## SrBiO3 in R3
r2SCAN results
formation energy: -1.96 eV per atom

## CaAl12O19 in P63mc, at 600 K
r2SCAN results
lattice thermal conductivity within one 100 nm grain (a): 3.0 W/(m K)
lattice thermal conductivity within one 100 nm grain (b): 3.0 W/(m K)
lattice thermal conductivity within one 100 nm grain (c): 2.1 W/(m K)

## tetragonal Pb2Co in I4/mcm
HSE06 results
lowest optical phonon at the zone centre (negative if imaginary): 62.77 cm⁻¹

## (1 0 1) tetragonal SnY4Te3 surface in I4/mmm, terminated by half a plane of YTe over YTe and YSn
r2SCAN+rVV10 results
surface energy: 0.88 J/m²